Computed values

rubidium silver copper bromide RbAgCu2Br4 (I222) by r2SCAN+rVV10 -> EFG tensor eigenvalue Vzz for Rb 1.31 ×10²¹ V/m², rubidium electric field gradient (EFG) asymmetry parameter 0.31, Rb quadrupolar coupling constant CQ (absolute value) 4.24 MHz, highest nuclear quadrupole resonance frequency of rubidium 2.15 MHz, EFG tensor eigenvalue Vzz for Ag -2.45 ×10²¹ V/m², silver electric field gradient (EFG) asymmetry parameter 0.09
Rb2TaBr4F2 (C2/m) by r2SCAN+rVV10 -> AFM ordering temperature (TN) 14 K, magnetic transition temperature (MFA) 25 K, Curie-Weiss temperature θCW -25 K, spin-wave bandwidth 13 meV, maximum spin wave speed c_max 11 km/s, minimum spin-wave velocity 0.96 km/s